Computed values

C8H6BrIN2O3 (P-1) by r²SCAN+rVV10 => gap slope with pressure -160 meV/GPa, theoretical gap slope with log volume 2.07 eV, theoretical least direct gap slope with log volume 2.07 eV, hydrostatic bulk modulus 12.9 GPa
alpha-arsenic(III) selenide, As interstitial by r²SCAN+rVV10 with HSE06 band edges (remark: further charges may be stable) => unpaired electrons (charge +3) 0.00, unpaired electrons (charge +2) 1, unpaired electrons (charge +1) 0.00